Computed values

Calculations on Rb2LiSb (space group F-43m) with DFT-HSE06 yield an energy of formation of -0.37 eV/atom.
Calculations on tetragonal potassium sodium silver oxide K₄Na₃AgO₄ (space group I4̄2m) with WC (remark: doubtful) yield a hole mass (harmonic mean over directions) of 2.513 m_e.